Calculated properties

Compound & Space group & Method & Log moment slope with log volume & Hydrostatic bulk modulus [GPa] \\
\hline
Mn-Ir compound MnIr4 & No. 87 & r2SCAN & 1.01 & 296 \\